DFT results

CoNiAl (P3m1); DFT (PBEsol); cell volume (3 atoms) 34.22 Å³
Hf2VPt (P4/mmm, tetragonal); OFR2; cell volume (Z = 1) 69.28 Å³
WCuAl10 (R-3, rhombohedral); DFT (r2SCAN); cell volume (hexagonal axes) 546.9 Å³; number of formula units Z 3
HgZn3S2Te2 (R3m); DFT (r2SCAN); cell volume (hexagonal axes) 609.3 Å³; number of formula units Z 3; volume per atom 25.39 Å³
strontium sulfate (I-42m, tetragonal); DFT (r2SCAN); cell volume 171.4 Å³; number of formula units Z 2
Ga3AlN2Sb2 (Cmm2, orthorhombic); hybrid DFT (HSE06); cell volume 295.8 Å³; number of atoms in the cell 16
LaNiGe (P63/mmc, hexagonal); DFT (PBEsol); cell volume (Z = 2) 123.0 Å³; volume per atom 20.50 Å³
TlPN2 (Fd-3m, cubic); rVV10; cell volume 432.4 Å³; number of formula units Z 8; volume per atom 13.51 Å³